| Compound | Symmetry | System | Method | Remark | Result |
|---|---|---|---|---|---|
| ordered Sn0.5Ge0.5 | P-3m1, no. 164 | at 4 GPa | HSE06 | - | N(E) within ~0.2 eV of EF 0.145 states/eV per atom |
| Hf2MnZn | P4/mmm, no. 123 | - | r2SCAN | - | average atomic basin volume of hafnium from Bader analysis 15.1 Å³; average atomic basin volume of manganese from Bader analysis 17.7 Å³; average atomic basin volume of zinc from Bader analysis 19.0 Å³ |
| TiP2S8Cl2 | P21/c | - | r²SCAN+rVV10 | - | E_form -0.7 eV per atom |
| IrAs3(110) (Im-3) covered by SiO2(100) (I-42d) | - | - | r²SCAN+rVV10 | - | closest atomic contact across the interface 1.78 angstrom |
| ZrCoGa | P-62m, no. 189 | - | r2SCAN | - | D_calc 7.86 g cm⁻³; ΔE vs. competing phases 6 meV per atom; cohesive energy 4.93 eV per atom; DOS at the Fermi level 0.60 per eV per atom |
| La2CuIn | Fm-3m | - | r2SCAN | - | intensity reflection coefficient at 450 nm 51 %; intensity reflection coefficient at 550 nm 57 %; intensity reflection coefficient at 633 nm 53 %; intensity reflection coefficient at 650 nm 52 % |
| Ba3Ir | P63/mcm, no. 193 | - | r²SCAN+rVV10 | - | 11 component of the elastic stiffness tensor in Voigt notation 17.2 GPa; 12 component of the elastic stiffness tensor in Voigt notation 4.9 GPa; 13 component of the elastic stiffness tensor in Voigt notation 3.1 GPa; 33 component of the elastic stiffness tensor in Voigt notation 30.1 GPa; 44 component of the elastic stiffness tensor in Voigt notation 2.9 GPa |
| Ge2SiAs3 | C2/m, no. 12 | P at the As position (P_As), site 4i at 0.04 0 0.33, in the growth that favours it most | r²SCAN+rVV10 with HSE06 band edges | - | formation energy (charge 0, Fermi level at VBM) 0.11 eV |
| NbFe4 | I4/mmm, no. 139 | - | r2SCAN | - | volume 13 Å3/atom |
| SnSe2 | Pbca, no. 61 | - | HSE06 | - | N(E) within ~0.4 eV of EF 0.201 states/eV per atom |
| LiSmSn2 | Cmcm, no. 63 | - | r2SCAN | - | D_calc 6.89 g cm⁻³ |
| Sr2RhN(100) | P4/mmm, no. 123 | terminated by a half-occupied layer of Sr over SrRhN | r²SCAN+rVV10 | - | outward shift δz of outer Sr atoms with respect to mid-slab -0.25 angstrom |
| ZrCl | R-3m, no. 166 | hole carriers | HSE06+SOC | - | thermopower at 300 K for a doping level of 1e+18 cm⁻³ -30 uV/K; thermopower at 300 K for a doping level of 1e+19 cm⁻³ -29 uV/K; thermopower at 300 K for a doping level of 1e+20 cm⁻³ -15 uV/K; thermopower at 300 K for a doping level of 1e+21 cm⁻³ 14 uV/K |
| HfZrAu(103) | I4mm, no. 107 | terminated by Hf over ZrAu | r2SCAN | - | work function φ 4.0 eV |
| Ba(C2H2O4)(C2O4)·2H2O | C2/c | - | r²SCAN+rVV10 shifted to the HSE06 gap | - | refractive index along the b axis at 589 nm 1.57; refractive index at 589 nm in a direction 13° from the a axis 1.61; principal index of refraction at λ = 589 nm with vibration direction 40° from c 1.72 |
| GeSi2S6 | C2/c | - | r2SCAN | - | upper limit of the phonon spectrum 586 cm^-1; ωLO,max at Γ 585 cm^-1; first moment of the normalized phonon density of states 276 cm^-1; first-moment Debye temperature 529 K; width of the largest phonon bandgap 67 cm^-1; zero-point energy 51.3 meV per atom |
| Cu4Zr7S16 | R3m | F on S's site, site 9b at 0.17 0.83 0.26, in the growth that favours it most | r²SCAN with HSE06 band edges | - | midgap formation energy 0.07 eV |
| Mo3WN2 | Pmm2 | +1% uniaxial strain along [001] | PET-OMat-S (machine-learned potential) | - | lowest zone-center optical phonon frequency (negative if imaginary) 120.4 cm^-1 |
| ErCmS3 | Cmcm, no. 63 | - | HSE06 | 4f levels left out | computed E_gap 1.6 eV |
| Ta2Mn3Sn | P63/mmc, no. 194 | - | r2SCAN | - | EFG Vzz (Ta) 8.70 ×10²¹ V/m²; ηQ(Ta) 0.95; magnitude of e²qQ/h at the Ta site 667 MHz; highest nuclear quadrupole resonance frequency of tantalum 129 MHz; EFG Vzz (Mn) 2.57 ×10²¹ V/m²; ηQ(Mn) 0.35 |
| Sr2RuO5 | Cmce, no. 64 | - | r2SCAN | - | largest site-resolved magnetic moment 0.95 μB; saturation magnetic polarisation Js 0.00 T; unsigned degree of spin polarisation at EF 0.00 %; energy gain of the FM state over the most stable alternative spin configuration -25 meV per magnetic atom |
| ScMg4Pd15 | P4/mmm, no. 123 | - | r2SCAN | - | average imaginary part of the interband relative permittivity (800–2500 nm) 29 |
| La2MoTe3O12 | Pnma | - | r2SCAN | - | static dielectric constant ε0 12 |
| Ba7Ca8CdO16 | Pmn21, no. 31 | - | r²SCAN0 | - | D_calc 4.98 g cm⁻³ |